{"compound": "Ni2AgSb", "space_group": "P4/mmm", "method": "PBEsol+DMFT", "electronic heat capacity coefficient γ [mJ/(mol K²)]": 7.988}
{"compound": "Ti₂Pt₆CuAg₃ intermetallic", "space_group": "Cm", "method": "PBEsol+DMFT", "electronic heat capacity coefficient γ [mJ/(mol K²)]": 13.73}
{"compound": "NiHfAs₂ (nickel hafnium arsenide)", "system": "(001) thin film, about 13 Å thick (on the ordered crystal's own axes), with Sb for the outermost As", "method": "PBEsol+DMFT", "electronic heat capacity coefficient γ [mJ/(mol K²)]": 4.464}
{"compound": "Pd4AuIn", "space_group": "C2/m", "method": "PBEsol+DMFT", "electronic heat capacity coefficient γ [mJ/(mol K²)]": 4.680}